{"formula": "CaZnGa", "sg": "P6̄m2, No. 187", "xc": "r²SCAN", "width of hyperbolic range [eV]": 0.00, "mean interband ε2 from 800 to 2500 nm": 16}
{"formula": "Sb₈Se₃S₉", "sg": "P1̄, No. 2", "case": "interstitial S (Sᵢ), Δμ at the growth limit of lowest defect ΔH_f", "xc": "r²SCAN+rVV10 with HSE06 band edges", "remark": "further charges may be stable", "formation energy with Fermi level at valence band top (charge +4) [eV]": -0.84, "formation energy with Fermi level at valence band top (charge +3) [eV]": -0.38, "formation energy with Fermi level at valence band top (charge 0) [eV]": 0.84, "formation energy with Fermi level at valence band top (charge -1) [eV]": 2.73}
{"formula": "hexagonal lutetium oxide", "xc": "r²SCAN", "mean electron mass [m_e]": 0.44}
{"formula": "Zr2IrCu", "sg": "P21/m", "xc": "r²SCAN", "field gradient Vzz (Cu) [×10²¹ V/m²]": 3.81, "field gradient's asymmetry (Cu)": 0.63, "quadrupole coupling size (Cu) [MHz]": 20.3, "highest NQR line (Cu) [MHz]": 10.8}
{"formula": "MnCu₄Zn", "sg": "P4/mmm, No. 123", "xc": "r²SCAN", "states at the Fermi level [per eV per atom]": 0.28}
{"formula": "BaIn2AgZn", "sg": "I4mm", "case": "on the lattice of BaMg2AgZn", "xc": "HSE", "remark": "without LO-TO splitting", "top optical phonon [cm-1]": 133}
{"formula": "PbHg₂I₆", "sg": "C2/c, No. 15", "xc": "G0W0 with spin-orbit coupling", "theoretical band gap [eV]": 2.73}
{"formula": "film of WN(101̄0) on hexagonal CuAlO₂(101̄0), coincidence cell 2", "xc": "r²SCAN+rVV10", "remark": "this method failed a lab check: work of separation", "work of separation [J/m²]": 0.998}
{"formula": "RbUOS₂", "sg": "P2₁/m, No. 11", "xc": "r²SCAN+rVV10", "sizes of spin moments (with spin-orbit coupling, U) [μB]": 0.74}
{"formula": "Ta₂Hf₅", "sg": "I4/mmm, No. 139", "xc": "PET-OMAD-S (machine-learned potential)", "lowest optical phonon at the zone centre (negative if imaginary) [cm⁻¹]": 42.97}
{"formula": "CsBeAuS2", "sg": "Cmme", "xc": "r²SCAN+rVV10", "mean Bader charge (Cs) [e]": 0.82, "mean Bader charge (Be) [e]": 1.67, "mean Bader charge (Au) [e]": 0.05, "mean Bader charge (S) [e]": -1.27}
{"formula": "Ca₄AsP₁₁", "sg": "P1, No. 1", "case": "under biaxial strain of +2% in the (100) plane", "xc": "GGA-PBEsol", "lowest optical phonon at the zone centre (negative if imaginary) [cm⁻¹]": 46.34}
{"formula": "ScMgAu₄", "sg": "C2/m, No. 12", "xc": "r²SCAN", "bulk modulus [GPa]": 116}
{"formula": "HfLi₂AgAuHg", "sg": "Pm, No. 6", "case": "superlattice with a 1 + 1 repeat", "xc": "PET-MAD-S 1.6 (machine-learned potential)", "volume [Å³/atom]": 17.9}
{"formula": "Cd₅PoS₄", "sg": "I4̄m2, No. 119", "xc": "HSE", "theoretical least direct gap [eV]": 0.74, "theoretical band gap with spin-orbit coupling [eV]": 0.06, "theoretical least direct gap with spin-orbit coupling [eV]": 0.06}
{"formula": "LiBaZr2F11", "sg": "I4/m", "case": "electrons", "xc": "HSE06+SOC", "remark": "The electrons are so heavy that they may hop rather than move in bands, which the calculation assumes", "Seebeck coefficient at 300 K (doping 1e+18 per cm³) [μV/K]": -804, "Seebeck coefficient at 300 K (doping 1e+19 per cm³) [μV/K]": -606, "Seebeck coefficient at 300 K (doping 1e+20 per cm³) [μV/K]": -407, "Seebeck coefficient at 300 K (doping 1e+21 per cm³) [μV/K]": -201}
{"formula": "TlCrO₃", "sg": "Pnma, No. 62", "xc": "r²SCAN+U shifted to the HSE06 gap", "theoretical onset above band gap [eV]": 0.69, "onset of direct absorption at 10 per μm [eV]": 2.94, "direct absorption at 589 nm [per μm]": 1.1, "efficiency of an ideal solar cell 0.5 μm thick by direct absorption [%]": 14.7}
{"formula": "Suzuki-type Li₆MgCl₈", "sg": "Fm3̄m, No. 225", "xc": "r²SCAN", "mean electron mass [m_e]": 0.44}
{"formula": "CsCrP₂O₂Se₄S", "sg": "C2, No. 5", "xc": "r²SCAN+rVV10", "quadrupole coupling size (Cr) [MHz]": 14.4, "highest NQR line (Cr) [MHz]": 7.54, "field gradient Vzz (P) [×10²¹ V/m²]": -3.81, "field gradient's asymmetry (P)": 0.38, "field gradient Vzz (O) [×10²¹ V/m²]": 8.42, "field gradient's asymmetry (O)": 0.16}
{"formula": "Ba₄PdPtCl₂", "sg": "P2/m, No. 10", "xc": "r²SCAN+rVV10", "states at the Fermi level per eV per atom of its element (Ba 5d)": 0.88, "states at the Fermi level per eV per atom of its element (Pd 4d)": 0.032, "states at the Fermi level per eV per atom of its element (Pt 5d)": 0.036, "states at the Fermi level per eV per atom of its element (Cl 3p)": 0.077}
{"formula": "Mn₂CrO₄", "sg": "C2/c, No. 15", "xc": "r²SCAN+U", "net moment [μB/atom]": 0.00, "experiment": "Mn2CrO4 (spinel): saturation moment per atom = 0.154 μB"}
{"formula": "Cr₃C", "sg": "Pnma, No. 62", "case": "dilute substitutional Sc impurity at the Cr site (ScCr)", "xc": "r²SCAN", "remark": "with a chemical potential of 0.0 eV for the replaced atom", "heat of solution from its element [eV]": 0.29}
{"formula": "La3Cu3Bi4", "sg": "I-43d", "case": "at 300 K", "xc": "r²SCAN+rVV10", "frequency below which heat is carried in 100 nm grains (50%) [cm-1]": 48, "frequency below which heat is carried in 100 nm grains (90%) [cm-1]": 104}
{"formula": "Ti3GeC", "sg": "Cmcm", "xc": "r²SCAN", "field gradient Vzz (Ge) [×10²¹ V/m²]": 8.08, "field gradient's asymmetry (Ge)": 0.59, "quadrupole coupling size (Ge) [MHz]": 38.3, "highest NQR line (Ge) [MHz]": 6.20, "field gradient Vzz (C) [×10²¹ V/m²]": -0.11, "field gradient's asymmetry (C)": 0.31}
{"formula": "KAuSe₂", "sg": "P4/mbm, No. 127", "xc": "AFQMC on cohesion (with the RPA's size correction)", "cohesive energy by AFQMC [eV per atom]": 3.04, "share of the cohesive energy that comes from correlation [%]": 57}
{"formula": "LaZn₅Al₇", "sg": "Imm2, No. 44", "xc": "r²SCAN", "electrons per atom (filled shells, La 5d)": 2.7, "band centre from the Fermi level (filled shells, La 5d) [eV]": -2.82, "electrons per atom (filled shells, La 4f)": 0.2, "band centre from the Fermi level (filled shells, La 4f) [eV]": -1.08, "electrons per atom (filled shells, Zn 3d)": 9.9, "band centre from the Fermi level (filled shells, Zn 3d) [eV]": -8.16}
{"formula": "Sr₂PdZn₆", "sg": "P3̄m1, No. 164", "xc": "r²SCAN", "mean Bader basin volume (Sr) [Å³]": 18.7, "mean Bader basin volume (Pd) [Å³]": 25.1, "mean Bader basin volume (Zn) [Å³]": 19.3}
{"formula": "Ag₂HfTe₃", "sg": "P2₁/m, No. 11", "xc": "r²SCAN+rVV10 shifted to the HSE06 gap", "refractive index at long wavelengths": 3.36, "electronic permittivity": 11.3, "refractive index at 589 nm": 3.89, "birefringence at long wavelengths": 0.591, "birefringence at 589 nm": 0.968, "onset of direct absorption at 1 per μm [eV]": 0.81}
{"formula": "Ag2MgSnS4", "sg": "I-42m", "xc": "r²SCAN+rVV10", "net moment [μB/atom]": 0.00}
{"formula": "Ti₃SiC₂(0001) on a CaMg₂N₂(0001) substrate", "xc": "r²SCAN+rVV10 with HSE06 band edges", "remark": "this method failed a lab check: a barrier's change between two metals on one substrate", "electron barrier [eV]": 0.75, "hole barrier [eV]": 2.56}
{"formula": "Hf₃ZrZn₂", "sg": "P4/mmm, No. 123", "xc": "r²SCAN", "electrons per atom (filled shells, Hf 5d)": 3.3, "band centre from the Fermi level (filled shells, Hf 5d) [eV]": -1.79, "electrons per atom (filled shells, Zr 4d)": 3.2, "band centre from the Fermi level (filled shells, Zr 4d) [eV]": -1.49, "electrons per atom (filled shells, Zn 3d)": 9.9, "band centre from the Fermi level (filled shells, Zn 3d) [eV]": -7.41}
{"formula": "Te₂O₃F₂", "sg": "P1̄, No. 2", "case": "at 300 kelvin", "xc": "r²SCAN+rVV10", "median free path (heat carriers) [nm]": 19, "median speed (heat carriers) [km/s]": 2.1, "median lifetime (heat carriers) [ps]": 8.8}